With r2SCAN+D4, we obtain for 1T'''-MoS2 (P31m) a volume of the conventional unit cell of 167.3 Å³ and a number of formula units Z of 3.
Calculations on SnSi6C7 (R3m, No. 160) with GGA-PBEsol yield a volume of the conventional unit cell (hexagonal axes, Z = 3) of 466.1 Å³.